Calculated properties

r²SCAN gives Gd₂BiAuO₆ in #2 an occupation n_6p per Bi atom of 1.2, a mean energy of the filled bismuth 6p states measured from the valence band edge of -4.25 eV, an occupation n_5d per Au atom of 8.8, a mean energy of the filled gold 5d states measured from the valence band edge of -4.79 eV, an occupation n_2p per O atom of 4.9 and a mean energy of the filled oxygen 2p states measured from the valence band edge of -3.13 eV.
PET-MAD-S 1.6 (machine-learned potential) predicts that Ge₂C in #119 has a volume of 15 Å³/atom.
r²SCAN predicts that Ba₃Ag₄Au₂ in #12 has a CIELAB lightness L* of 79, a CIELAB red-green coordinate a* of 0.00, a CIELAB yellow-blue coordinate b* of 6 and a C*_ab of 6.
r²SCAN gives Mg₄B₆O₁₃ in #217 an ω_LO,max of 1194 cm^-1.
r²SCAN gives TaPt₆Cu in #123 an avg. Bader vol. (Ta) of 11.3 Å3, an avg. Bader vol. (Pt) of 16.4 Å3 and an avg. Bader vol. (Cu) of 10.4 Å3.
GGA-PBEsol gives In₆PSb₅ in #21 (at 0.5 gigapascals) a volume of 33 Å³/atom.
r²SCAN predicts that Sc₈C₄N in #166 has a number of electrons outside the atoms per formula unit of 0.96.
r²SCAN predicts that Ca₃Ir₂As₄ in #12 has a 3d-projected local density of states at the Fermi level per eV per calcium atom of 0.20, a 5d-projected local density of states at the Fermi level per eV per iridium atom of 0.53, a 4s-projected local density of states at the Fermi level per eV per arsenic atom of 0.020 and a 4p-projected local density of states at the Fermi level per eV per arsenic atom of 0.38.
HSEsol+SOC gives Cd₃MgO in #221 a calculated electronic band gap of 0.0 eV.
HSE gives MoFeGa in #44 (parallel spins) (remark: doubtful: it relaxed to a cell whose proportions differ from the given one's by over 8%) a calculated electronic band gap of 0.0 eV.
r²SCAN predicts that ScPd12In3 in P4/mmm has a N(E_F) of 0.70 per eV per atom.
r²SCAN predicts that La₂MgSn₂ in #127 has an imaginary part of the dielectric constant due to interband transitions at 3 eV of 15 and an imaginary part of the dielectric constant due to interband transitions at 5 eV of 7.2.
r²SCAN predicts that EuPd in #63 has a logarithmic volume derivative of the magnetic moment of 0.03 and a K of 54.7 GPa.
r²SCAN predicts that Y₄Pd₁₂Al in #229 has an imaginary part of the dielectric constant due to interband transitions at 3 eV of 14 and an imaginary part of the dielectric constant due to interband transitions at 5 eV of 7.2.
r2SCAN+rVV10 predicts that GaAl2Sb3 in Cc has a principal component of the electric field gradient at the gallium site of -0.17 ×10²¹ V/m², an asymmetry parameter η of the Ga EFG tensor of 0.64, an unsigned quadrupole coupling constant (QCC) of Ga of 0.703 MHz and a highest NQR transition frequency for Ga of 0.374 MHz.
r²SCAN gives Y₆Ir₅Ag in #71 a width of the hyperbolic region of 0.00 eV and a mean ε2 over 800–2500 nm (interband only, no Drude term) of 47.